* Sb4Se3S3 [Pmc21]: r2SCAN and r2SCAN+rVV10 electronic permittivity 13.5, ionic permittivity 66.7, refractive index 3.68, birefringence 1.066, reflectance below the gap 0.328, electronic polarisability 49.9 Å³ per formula unit
* rhombohedral BaMnO8Se2 [R-3]: DFT-HSE06 electronic permittivity 3.00, refractive index 1.73, birefringence 0.041, reflectance below the gap 0.072, electronic polarisability 16.3 Å³ per formula unit
* orthorhombic Cu2KSe4Ta [Ama2]: DFT-HSE06 electronic permittivity 5.21, refractive index 2.28, birefringence 0.169, reflectance below the gap 0.153, electronic polarisability 28.2 Å³ per formula unit
* tetragonal As2FeO8Sc [I-4m2]: r2SCAN+U and HSE06 electronic permittivity 4.14, ionic permittivity 15.0, refractive index 2.03, birefringence 0.166, reflectance below the gap 0.116, electronic polarisability 16.4 Å³ per formula unit
* defect chalcopyrite Ga2HgS4: DFT-r2SCAN electronic permittivity 6.06, lowest optical vibration at Γ 54 cm⁻¹, highest vibration at Γ, with the longitudinal shift 387 cm⁻¹, mean frequency of the polar vibrations 90 cm⁻¹
* huntite-type B4Fe3GdO12: r2SCAN+U and HSE06 electronic permittivity 3.87, ionic permittivity 12.1, refractive index 1.97, birefringence 0.081, reflectance below the gap 0.106, electronic polarisability 23.5 Å³ per formula unit
* rhombohedral Ba3InLaS6 [R-3c]: DFT-HSE06 electronic permittivity 5.26, refractive index 2.29, birefringence 0.102, reflectance below the gap 0.154, electronic polarisability 42.2 Å³ per formula unit
* orthorhombic Er3GaS6 [Cmc21]: DFT-r2SCAN electronic permittivity 6.02, ionic permittivity 6.82, refractive index 2.45, birefringence 0.059, reflectance below the gap 0.177, electronic polarisability 33.2 Å³ per formula unit
* rhombohedral Cd4HgTe5 [R3m]: DFT-r2SCAN electronic permittivity 8.78, lowest optical vibration at Γ 18 cm⁻¹, top vibration frequency 160 cm⁻¹
* KScF4 [C2/m]: DFT-r2SCAN electronic permittivity 2.04, ionic permittivity 5.18, refractive index 1.43, birefringence 0.011, reflectance below the gap 0.031, electronic polarisability 6.15 Å³ per formula unit
* rhombohedral CoO6Rh2Ti [R3]: DFT-HSE06 electronic permittivity 7.02, refractive index 2.65, birefringence 0.002, reflectance below the gap 0.204, electronic polarisability 16.6 Å³ per formula unit
* orthorhombic CdMg2Se5Zn2 [Imm2]: HSEsol electronic permittivity 5.31, lowest optical vibration at Γ 47 cm⁻¹, highest vibration at Γ, with the longitudinal shift 327 cm⁻¹
* monoclinic C6CoCs2KN6 [P21/c]: DFT-r2SCAN electronic permittivity 2.37, ionic permittivity 2.79, refractive index 1.54, birefringence 0.012, reflectance below the gap 0.045, electronic polarisability 25.7 Å³ per formula unit
* rhombohedral Ba3InLaO6 [R-3c]: DFT-r2SCAN electronic permittivity 4.11, ionic permittivity 15.8, refractive index 2.03, birefringence 0.071, reflectance below the gap 0.115, electronic polarisability 23.8 Å³ per formula unit
* monoclinic O9P3Y [P21/m]: DFT-r2SCAN electronic permittivity 2.44, ionic permittivity 3.12, refractive index 1.56, birefringence 0.023, reflectance below the gap 0.048, electronic polarisability 14.6 Å³ per formula unit
* rhombohedral CdInPSe [R3m]: r2SCAN and r2SCAN+rVV10 electronic permittivity 8.17, ionic permittivity 3.20, refractive index 2.86, birefringence 0.025, reflectance below the gap 0.232, electronic polarisability 18.1 Å³ per formula unit